Simulation summary

Compound & Symmetry & Case & Theory & Os Mössbauer isomer shift with respect to the ¹⁸⁹Ir source [mm/s] \\
\hline
Gd4OsCl4 & C2/c & 189Os Mössbauer spectrum & r²SCAN+rVV10 & -1.69 \\